Computed values

N2 Ni1 Ti4 (space group Cmcm, #63)
functional: r2SCAN meta-GGA
Ti 3d partial density of states at the Fermi level per eV per Ti atom: 0.74
Ni 3d partial density of states at the Fermi level per eV per Ni atom: 0.69
N 2p partial density of states at the Fermi level per eV per N atom: 0.069

In3 Pt1 (space group Cmcm, #63)
functional: r2SCAN meta-GGA
Pt 5d partial density of states at the Fermi level per eV per Pt atom: 0.13
In 5s partial density of states at the Fermi level per eV per In atom: 0.064
In 5p partial density of states at the Fermi level per eV per In atom: 0.19

Rh2 S9 Ti4 (space group P-3c1, #165)
functional: r2SCAN meta-GGA
Rh 4d partial density of states at the Fermi level per eV per Rh atom: 0.56
Ti 3d partial density of states at the Fermi level per eV per Ti atom: 1.02
S 3p partial density of states at the Fermi level per eV per S atom: 0.13

Mo1 V3 Zr2 (space group R-3m, #166)
functional: r2SCAN meta-GGA
Zr 4d partial density of states at the Fermi level per eV per Zr atom: 0.99
V 3d partial density of states at the Fermi level per eV per V atom: 1.28
Mo 4d partial density of states at the Fermi level per eV per Mo atom: 0.33

As1 Bi1 C2 Hf4 (space group P-6m2, #187)
functional: r2SCAN meta-GGA
Hf 5d partial density of states at the Fermi level per eV per Hf atom: 0.51
C 2p partial density of states at the Fermi level per eV per C atom: 0.084
Bi 6s partial density of states at the Fermi level per eV per Bi atom: 0.048
Bi 6p partial density of states at the Fermi level per eV per Bi atom: 0.49
As 4s partial density of states at the Fermi level per eV per As atom: 0.009
As 4p partial density of states at the Fermi level per eV per As atom: 0.26

Ga6 Pt4 Y1 (space group P-6m2, #187)
functional: r2SCAN meta-GGA
Y 4d partial density of states at the Fermi level per eV per Y atom: 0.49
Pt 5d partial density of states at the Fermi level per eV per Pt atom: 0.22
Ga 4s partial density of states at the Fermi level per eV per Ga atom: 0.066
Ga 4p partial density of states at the Fermi level per eV per Ga atom: 0.31

Ta3 Ti2 W2 (space group C2/m, #12)
functional: r2SCAN meta-GGA
Ti 3d partial density of states at the Fermi level per eV per Ti atom: 1.38
Ta 5d partial density of states at the Fermi level per eV per Ta atom: 0.94
W 5d partial density of states at the Fermi level per eV per W atom: 0.62

As3 La2 Ni4 Pt1 (space group P-4m2, #115)
functional: r2SCAN meta-GGA
La 5d partial density of states at the Fermi level per eV per La atom: 0.52
La 4f partial density of states at the Fermi level per eV per La atom: 0.10
Ni 3d partial density of states at the Fermi level per eV per Ni atom: 0.87
Pt 5d partial density of states at the Fermi level per eV per Pt atom: 0.61
As 4s partial density of states at the Fermi level per eV per As atom: 0.025
As 4p partial density of states at the Fermi level per eV per As atom: 0.42

Al1 Ir2 Sr2 (space group C2/c, #15)
functional: r2SCAN meta-GGA
Sr 4d partial density of states at the Fermi level per eV per Sr atom: 0.21
Ir 5d partial density of states at the Fermi level per eV per Ir atom: 0.40
Al 3p partial density of states at the Fermi level per eV per Al atom: 0.38

Ba2Pd4Sn3As (space group P-4m2)
functional: r2SCAN meta-GGA
Ba 5d partial density of states at the Fermi level per eV per Ba atom: 0.50
Pd 4d partial density of states at the Fermi level per eV per Pd atom: 0.25
Sn 5s partial density of states at the Fermi level per eV per Sn atom: 0.043
Sn 5p partial density of states at the Fermi level per eV per Sn atom: 0.70
As 4s partial density of states at the Fermi level per eV per As atom: 0.024
As 4p partial density of states at the Fermi level per eV per As atom: 0.28

ordered Ta2.5Nb2.5Rh (space group C2/m, #12)
functional: r2SCAN meta-GGA
Ta 5d partial density of states at the Fermi level per eV per Ta atom: 0.52
Nb 4d partial density of states at the Fermi level per eV per Nb atom: 0.52
Rh 4d partial density of states at the Fermi level per eV per Rh atom: 0.55

MgRhCuAu (space group F-43m)
functional: r2SCAN meta-GGA
Rh 4d partial density of states at the Fermi level per eV per Rh atom: 0.33
Cu 3d partial density of states at the Fermi level per eV per Cu atom: 0.12
Au 5d partial density of states at the Fermi level per eV per Au atom: 0.025

ZrTi4Co5 (space group P4/mmm)
functional: r2SCAN meta-GGA
Zr 4d partial density of states at the Fermi level per eV per Zr atom: 0.84
Ti 3d partial density of states at the Fermi level per eV per Ti atom: 0.68
Co 3d partial density of states at the Fermi level per eV per Co atom: 0.19

Al1 Mn1 Ta6 (space group Pm-3, #200)
functional: r2SCAN meta-GGA
Ta 5d partial density of states at the Fermi level per eV per Ta atom: 0.73
Mn 3d partial density of states at the Fermi level per eV per Mn atom: 0.39
Al 3p partial density of states at the Fermi level per eV per Al atom: 0.14

Al6 Ga2 Mn1 (space group P-62m, #189)
functional: r2SCAN meta-GGA
Mn 3d partial density of states at the Fermi level per eV per Mn atom: 0.60
Ga 4s partial density of states at the Fermi level per eV per Ga atom: 0.057
Ga 4p partial density of states at the Fermi level per eV per Ga atom: 0.19
Al 3p partial density of states at the Fermi level per eV per Al atom: 0.17

Hf1 Te6 Tl2 U2 (space group C2/m, #12)
functional: r2SCAN+rVV10
Te 5p partial density of states at the Fermi level per eV per Te atom: 0.013